Computed values

Task: estimate the HSEsol result for Zr2RuGa8 in P4/mmm.
Answer: D(E) averaged from about 0.4 eV below to about 0.4 eV above E_F 0.322 states/eV per atom

Task: estimate the r²SCAN result for O4VW in Pmn21.
Answer: D(E) averaged from about 0.4 eV below to about 0.4 eV above E_F 0.363 states/eV per atom, spin polarization around the Fermi energy 43.72 % and largest on-site spin moment 1.464 μ_B

Q: What does r²SCAN give for BaO6 in C2/c (+2.4% shear strain between [001] and [010])?
A: The D(E) averaged from about 0.4 eV below to about 0.4 eV above E_F is 0.618 states/eV per atom, the strain energy E_s is 0.627 meV atom⁻¹ and the τ_shear is 0.507 GPa.

Q: What does GGA-PBEsol give for a neutral H interstitial in Ti3AuAl2 in P4/mmm (24-atom cell)?
A: The D(E) averaged from about 0.4 eV below to about 0.4 eV above E_F is 0.849 states/eV per atom.

Q: What does r²SCAN give for a Pd_Pt center (next to 3 Ge, 5 Pt and 2 Si) in ordered Pt3Ge1.5Si0.5 in C2/m (1/18 substitution)?
A: The D(E) averaged from about 0.4 eV below to about 0.4 eV above E_F is 0.336 states/eV per atom.

Q: What does OFR2 give for a Mg_Zr^{0} center (site 5 of 5) in HfMg3Zr12 in P4/mmm (calculated in a cell of 32 atoms)?
A: The D(E) averaged from about 0.4 eV below to about 0.4 eV above E_F is 1.155 states/eV per atom.

Q: What does SG4 give for a Vac_Ca^{0} center in CaGe2Rh2 in P4/nmm (calculated in a cell of 30 atoms)?
A: The D(E) averaged from about 0.4 eV below to about 0.4 eV above E_F is 0.456 states/eV per atom.

Q: What does GGA-PBEsol give for a Fe_Mg center in MgSSc3 in Pm-3m (1/8 substitution) (remark: doubtful)?
A: The D(E) averaged from about 0.4 eV below to about 0.4 eV above E_F is 0.893 states/eV per atom.

Q: What does GFN1-xTB (tight binding) give for CGeSi3 in Imm2?
A: The D(E) averaged from about 0.4 eV below to about 0.4 eV above E_F is 0.081 states/eV per atom.

Task: estimate the AM05 result for a Ga_In center in InOSr3 in Pm-3m (1/8 substitution).
Answer: D(E) averaged from about 0.4 eV below to about 0.4 eV above E_F 0.639 states/eV per atom

Task: estimate the SOGGA result for MoNb3W4 in I4/mmm.
Answer: D(E) averaged from about 0.4 eV below to about 0.4 eV above E_F 0.515 states/eV per atom

Q: What does SCAN+rVV10 give for Ca7In3O2 in Cmmm (0.5 GPa)?
A: The D(E) averaged from about 0.4 eV below to about 0.4 eV above E_F is 0.307 states/eV per atom.

Q: What does MVS give for AgCuHfSn4Zr in Pmm2 (superlattice period 1 + 1)?
A: The D(E) averaged from about 0.4 eV below to about 0.4 eV above E_F is 0.408 states/eV per atom.

Task: estimate the vdW-DF3-opt2 result for B2BaIrRh in I-4m2.
Answer: D(E) averaged from about 0.4 eV below to about 0.4 eV above E_F 0.277 states/eV per atom

Task: estimate the optB86b-vdW result for AlMg2Pd2 in C2/m.
Answer: D(E) averaged from about 0.4 eV below to about 0.4 eV above E_F 0.360 states/eV per atom

Task: estimate the r²SCAN result for AsIrLaRuSi in P4mm (superlattice period 2 + 2).
Answer: D(E) averaged from about 0.4 eV below to about 0.4 eV above E_F 0.448 states/eV per atom

Q: What does HSE06 give for a Pt_Cu center in infinite-layer CuO2Sr (1/8 substitution)?
A: The D(E) averaged from about 0.4 eV below to about 0.4 eV above E_F is 0.148 states/eV per atom.

Task: estimate the r2SCAN+rVV10 result for Li3MgPd18W2 in I4mm.
Answer: D(E) averaged from about 0.4 eV below to about 0.4 eV above E_F 0.747 states/eV per atom

Task: estimate the TM result for Mg4Zn2STe5 in P3m1.
Answer: D(E) averaged from about 0.4 eV below to about 0.4 eV above E_F 0.162 states/eV per atom

Q: What does GGA-PBEsol give for a neutral Mn-on-Fe antisite (site 4 of 4) in MnFe9Co2 in P4/mmm (24-atom cell)?
A: The D(E) averaged from about 0.4 eV below to about 0.4 eV above E_F is 0.988 states/eV per atom, the spin polarization around the Fermi energy is 18.95 %, the total magnetic moment per cell is 47.84 μ_B and the largest on-site spin moment is 2.540 μ_B.

Q: What does r²SCAN give for AsBa2 in I4/mmm?
A: The D(E) averaged from about 0.4 eV below to about 0.4 eV above E_F is 0.553 states/eV per atom.

Task: estimate the r²SCAN result for Al substituting for Zn in Sc2TiZnN in P2/m (1 in 6).
Answer: D(E) averaged from about 0.4 eV below to about 0.4 eV above E_F 0.509 states/eV per atom

Q: What does BEEF-vdW give for Co3Mn2Si in Cmmm?
A: The D(E) averaged from about 0.4 eV below to about 0.4 eV above E_F is 0.533 states/eV per atom, the spin polarization around the Fermi energy is 75.83 % and the largest on-site spin moment is 3.081 μ_B.

Task: estimate the TPSS result for a Ca_i^{0} center in C6Ca in P63/mmc (calculated in a cell of 42 atoms) (remark: doubtful: the cell, or its vacuum, may be too small for this result).
Answer: D(E) averaged from about 0.4 eV below to about 0.4 eV above E_F 0.185 states/eV per atom

Task: estimate the GGA-PBEsol result for Al6CoFe5 in Cmmm.
Answer: D(E) averaged from about 0.4 eV below to about 0.4 eV above E_F 1.038 states/eV per atom, spin polarization around the Fermi energy -50.80 % and largest on-site spin moment 0.880 μ_B

Task: estimate the LDA result for Ta substituting for Sc in ScNi2Cu4 in I4/mmm (1 in 4).
Answer: D(E) averaged from about 0.4 eV below to about 0.4 eV above E_F 0.707 states/eV per atom

Q: What does HSE06 give for As2W in C2/m?
A: The D(E) averaged from about 0.4 eV below to about 0.4 eV above E_F is 0.259 states/eV per atom.

Task: estimate the GGA-PBEsol result for a C_Ga^{0} center (next to 6 Ga and 6 Mo) in C2Ga2Mo3V in P3m1 (calculated in a cell of 32 atoms).
Answer: D(E) averaged from about 0.4 eV below to about 0.4 eV above E_F 0.573 states/eV per atom

Q: What does r²SCAN give for AlGaYZn2 in P4/nmm (superlattice period 1 + 1)?
A: The D(E) averaged from about 0.4 eV below to about 0.4 eV above E_F is 0.251 states/eV per atom.

Task: estimate the r²SCAN result for a vanadium atom occupying a niobium lattice site (next to 2 Cu and 12 Nb) in Cu2Nb3 in I4/mmm (1/15 substitution).
Answer: D(E) averaged from about 0.4 eV below to about 0.4 eV above E_F 0.597 states/eV per atom

Task: estimate the LAK result for A15 IrV3 in Pm-3n.
Answer: D(E) averaged from about 0.4 eV below to about 0.4 eV above E_F 0.647 states/eV per atom

Task: estimate the GGA-PBEsol result for SbTi3 in I4/mmm.
Answer: D(E) averaged from about 0.4 eV below to about 0.4 eV above E_F 1.284 states/eV per atom, spin polarization around the Fermi energy 2.58 % and largest on-site spin moment 0.361 μ_B